Calculated properties

Experimentally, SnMnNi2 (Fm-3m) has a Curie temperature of 344 K. At the PBE force theorem, Monte Carlo level, Heusler SnMnNi2 [Fm-3m, #225] (transition: Curie) shows a magnetic ordering temperature T_C (force theorem) of 326 K.